cubic zinc(II) sulfide by evGW0 => calculated Eg 3.93 eV [measured: band gap = 3.68 eV (zinc blende, direct, bulk)]
C₁₂H₇LaN₂O₇ (space group Cc) by r²SCAN+rVV10 => calculated Eg 2.35 eV
Pb₃Ge₅ (space group Pmm2), on the lattice of Sn3Ge5 by OFR2 => calculated Eg 0.00 eV
Li₃ScBi₂ (space group P-3m1) by DFT-r2SCAN => calculated Eg 0.00 eV
Sc₃RhCu₂ (space group P-3m1) by DFT-r2SCAN => calculated Eg 0.00 eV
CaMg₂CdO₄ (space group Cmmm), -1.5% biaxial strain in the (001) plane by DD-RSH-CAM => calculated Eg 5.39 eV
Sc₆MnZn₅ (space group Immm) by DFT-r2SCAN => calculated Eg 0.00 eV
Pt5InGe (space group P4/mmm), +0.75% biaxial strain in the (001) plane by DFT-HSE06 => calculated Eg 0.00 eV